{"compound": "tetragonal zirconium tungsten silicide Zr2WSi2", "space_group": "P4/mbm, No. 127", "system": "(100) slab, Zr termination above Si", "method": "DFT (r2SCAN)", "scalar surface stress ½ Tr f (positive if tensile) [N/m]": 4.7}
{"compound": "orthorhombic intermetallic Ba4Cu3Al", "space_group": "Pmm2, No. 25", "method": "DFT (r2SCAN)", "reflectance at 450 nm [%]": 43, "reflectance at 550 nm [%]": 54, "reflectance at 633 nm [%]": 54, "reflectance at 650 nm [%]": 54}
{"compound": "orthorhombic germanium(II) oxide", "space_group": "Imm2, No. 44", "method": "r2SCAN+rVV10", "magnitude of e²qQ/h at the O site [MHz]": 5.33, "frequency of the uppermost O NQR line [MHz]": 1.59}
{"compound": "rutile magnesium fluoride", "space_group": "P4_2/mnm, No. 136", "system": "S(F)", "method": "r2SCAN with HSE06 band edges", "remark": "further charges may be stable", "zero-phonon energy for hole capture at a centre of charge -1 [eV]": 5.68, "relaxation energy for hole capture in charge state -1 [eV]": 2.07, "⟨ħω⟩ (h⁺ capture, initial q = -1) [meV]": 45, "lower limit of the Huang-Rhys parameter for hole capture at q = -1": 46.4, "classical barrier ΔEb for non-radiative hole capture in the -1 charge state [eV]": 1.57, "free-to-bound emission peak (radiative hole capture, initial q = -1) [eV]": 3.61}
{"compound": "tetragonal intermetallic La2RuPd", "space_group": "P4/mmm, No. 123", "method": "PET-OMat-S (machine-learned potential)", "remark": "without LO-TO splitting", "highest-frequency Γ mode without LO–TO splitting [cm-1]": 146}
{"compound": "LiEuTiO4", "space_group": "Pbcm", "method": "DFT (r2SCAN)", "site-projected magnetic moment of Eu [μ_B]": 5.95}
{"compound": "monoclinic intermetallic Mg5Zr7", "space_group": "Cm, No. 8", "method": "DFT (r2SCAN)", "worst-axis ρ0λ [×10⁻¹⁶ Ω m²]": 49.2}
{"compound": "film of NaI(110) [Fm-3m] on CaP(10-10) [P-62m]", "method": "r2SCAN+rVV10", "interfacial work of separation [J/m2]": 0.733, "shortest film–substrate distance [Å]": 2.74, "interfacial dipole [eV]": -0.359}
{"compound": "Nb2VCrAs4", "space_group": "P2/m", "system": "(110) surface", "method": "DFT (r2SCAN)", "E_vac − EF [eV]": 4.92}
{"compound": "tetragonal Ni11Ge2Te4", "space_group": "P4mm, No. 99", "method": "hybrid DFT (HSE06)", "maximum absolute site-projected moment within Ni spheres [μ_B]": 0.76}
{"compound": "cubic intermetallic ScTaRu2", "space_group": "Fm-3m, No. 225", "method": "DFT (r2SCAN)", "PDOS(EF) of scandium 3d orbitals per eV per atom of Sc": 0.054, "PDOS(EF) of tantalum 5d orbitals per eV per atom of Ta": 0.086, "PDOS(EF) of ruthenium 4d orbitals per eV per atom of Ru": 0.082}
{"compound": "CaPS3", "space_group": "R-3", "system": "sheet, 1 layer", "method": "rVV10", "cleavage energy Ecl [J/m2]": 0.28}